| Crystal | Symmetry | Method | Remark | Result |
|---|---|---|---|---|
| La2SbTe | Cmme | vdW-DF3-opt2 | - | unit cell volume 1083 Å³; number of formula units Z 8 |
| WHfSe4 | P2/m, monoclinic | r2SCAN+rVV10 | - | unit cell volume 134.8 Å³; number of formula units Z 1; volume per atom 22.47 Å³ |
| Au8Li3 | C2/m, monoclinic | SevenNet-0 (machine-learned potential) | - | unit cell volume (22 atoms) 373.8 Å³ |
| Cr2S3 | P-3, trigonal | r²SCAN | - | unit cell volume (Z = 4) 345.8 Å³ |
| ZnRh2Mo | P4/mmm, tetragonal | r2SCAN+SOC | - | unit cell volume (Z = 1) 55.75 Å³ |
| VOF | Pna21 | r2SCANh | - | unit cell volume 128.4 Å³; number of formula units Z 4 |
| Nb2O5 | Pmmn, orthorhombic | MACE-MPA-0 (machine-learned potential) | - | unit cell volume 206.1 Å³; number of atoms in the cell 14 |
| Al6MoTi | C2/m, monoclinic | GGA-PBEsol | - | unit cell volume (16 atoms) 241.6 Å³ |
| Zr2LaNaO6 | Cm, monoclinic | GGA-PBE | - | unit cell volume (Z = 2) 286.8 Å³ |
| Y2Zr2O7 | Fd-3m | r²SCAN | - | unit cell volume (Z = 8) 1155 Å³ |
| NiCuTa | P63/mmc, hexagonal | r²SCAN | - | unit cell volume (6 atoms) 80.02 Å³; volume per atom 13.34 Å³ |
| AlB5N6 | P-6m2 | PBE+D3(BJ) | - | unit cell volume (12 atoms) 119.1 Å³; volume per atom 9.924 Å³ |
| Al5CoRu4 | P4/mmm, tetragonal | N12 | - | unit cell volume 127.8 Å³; number of atoms in the cell 10 |
| GaB2N2As | P3m1 | r2SCAN+rVV10 | - | unit cell volume 136.9 Å³; number of atoms in the cell 12 |
| TiGa2MgO6 | P-1, triclinic | r²SCAN | - | unit cell volume 217.8 Å³; number of formula units Z 2 |
| Zr2SC MAX phase | P63/mmc | GGA-PBEsol | - | unit cell volume 120.4 Å³; number of atoms in the cell 8 |
| EuCuGa3 | I4mm | r²SCAN | - | unit cell volume 187.4 Å³; number of formula units Z 2 |
| Sn2Si7C | R3m, rhombohedral | GGA-PBEsol | - | unit cell volume (hexagonal axes, Z = 3) 612.0 Å³ |
| HgLi3 | Fm-3m, cubic | GGA-PBEsol | doubtful | unit cell volume 267.8 Å³; number of atoms in the cell 16 |
| CuZnY2 | Fm-3m, cubic | GGA-PBEsol | - | unit cell volume (Z = 4) 335.5 Å³ |
| Al3Se2S | P3m1, trigonal | rev-vdW-DF2 | - | unit cell volume (Z = 2) 287.3 Å³ |
| NbPd3Zn2 | P4/mmm | PET-OMAD-S (machine-learned potential) | - | unit cell volume (Z = 1) 86.45 Å³ |
| VCsCl6 | F-43m, cubic | PET-OMat-S (machine-learned potential) | - | unit cell volume 1144 Å³; number of atoms in the cell 32 |
| PtSTe | F-43m, cubic | optB88-vdW | - | unit cell volume 1234 Å³; number of formula units Z 16 |
| CdMgGa2In2O8 | Pm, monoclinic | GGA-PBEsol | - | unit cell volume 171.6 Å³; number of atoms in the cell 14; volume per atom 12.26 Å³ |
| B4N3P | Imm2, orthorhombic | GFN1-xTB (tight binding) | - | unit cell volume 164.6 Å³; number of atoms in the cell 16 |
| ZnCoMn2 | F-43m, cubic | SOGGA | not the ground state | unit cell volume (16 atoms) 188.3 Å³; volume per atom 11.77 Å³ |
| Co3O5F | Pmn21, orthorhombic | r2SCAN+U | - | unit cell volume 157.5 Å³; number of atoms in the cell 18 |
| cubic UO2 | - | r2SCAN+U | - | unit cell volume 165.1 Å³; number of atoms in the cell 12 |
| Bi2Te2Se | R3m, rhombohedral | GFN1-xTB (tight binding) | - | unit cell volume (hexagonal axes, Z = 3) 432.5 Å³ |
| LiBeP | P4/nmm | r²SCAN | - | unit cell volume 78.12 Å³; number of atoms in the cell 6; volume per atom 13.02 Å³ |
| GaTi3N | P4/mbm, tetragonal | r²SCAN | - | unit cell volume 136.7 Å³; number of atoms in the cell 10 |